Simulation summary

The Co 2p core level of Co2Al5 (space group P63/mmc) (reference: CoTe2, in space group 164) was studied in r²SCAN, where its core-level binding energy referenced to the Fermi level equals 778.28 eV, its XPS chemical shift equals 0.22 eV, its initial-state contribution to the binding energy shift equals 0.19 eV and its screening correction to the initial-state core-level shift equals 0.03 eV.

tetragonal WIr4Ag3 (space group I4/mmm) was studied in HSE, where its B0 equals 219 GPa.

Within r2SCAN+U shifted to the HSE06 gap, Ta3V(PO4)6 (space group P1) is found to have a static refractive index n(0) of 1.70, a high-frequency dielectric constant ε∞ of 2.90, a real part of the complex refractive index at 589 nm of 1.73, a double refraction at long wavelengths of 0.010, a birefringence at a wavelength of 589 nm of 0.011 and a reciprocal dispersive power of 37.

rhombohedral Y3Ag2Al7 (space group R-3m) was studied in r²SCAN, where its bulk resistivity at room temperature equals 21 uOhm cm.

Within r2SCAN and HSE06, triclinic Ba3NbO6 (space group P1) (remark: signs depend on the cell's orientation) is found to have a piezoelectric stress constant (e21) of 0.06 C/m2, a piezoelectric stress constant (e22) of -0.53 C/m2, a piezoelectric stress constant (e23) of -0.05 C/m2, a piezoelectric stress constant (e24) of -0.40 C/m2, a piezoelectric stress constant (e25) of 0.08 C/m2 and a piezoelectric stress constant (e26) of 0.10 C/m2.

A random solid solution of GdAlxSc1−xO3 (x = 0.625) (space group Pnma) was studied in r²SCAN, where its mean magnitude of ms(Gd) inside atomic spheres equals 6.86 Bohr magnetons.

tetragonal SmRuGe (space group P4/nmm) was studied in r²SCAN, where its rigidity modulus equals 49.5 GPa, its modulus of elasticity in tension equals 127 GPa, its Poisson's ratio (μ) equals 0.28, its crystal density equals 8.71 g cm⁻³, its bulk modulus under hydrostatic loading equals 95.1 GPa and its universal anisotropy index (5G_V/GR + KV/KR − 6) equals 0.96.

trigonal Tl3Mg2NiF9 (space group P-3m1) was studied in r2SCAN+U, where its mean Ni spin moment together with the spin it induces in its surroundings equals 2 Bohr magnetons.

Within r²SCAN, Zn on In's site next to a vacancy of In in zinc-blende InP (space group F-43m) (remark: Zn_In–v_In(0) can rearrange into a lower defect; the host may rearrange around Zn_In–v_In(0); Zn_In–v_In can rearrange into a lower defect) is found to have a (3−/0) level relative to the valence band maximum of 0.92 eV.

Al30.8Ge7.7O61.5 glass was studied in r2SCAN+rVV10 (remark: a learned potential made the glass), where its harmonic phonon specific heat at 500 K equals 0.879 J/(g K) and its harmonic phonon specific heat at 600 K equals 0.925 J/(g K).

hexagonal Ba2Au2SnAs (space group P-6m2) was studied in r²SCAN, where its μ0M equals 0.017 T and its P(EF) equals -55 %.

BaAlF5 (space group P212121) was studied in HSE, where its computed bandgap equals 10.0 eV.